{"compound": "strontium scandium aluminum oxide Sr₂ScAlO₅", "space_group": "Cmc2₁", "method": "DFT-r2SCAN", "mean Bader charge (Sr) [e]": 1.59, "mean Bader charge (Sc) [e]": 2.03, "mean Bader charge (Al) [e]": 2.54, "mean Bader charge (O) [e]": -1.55}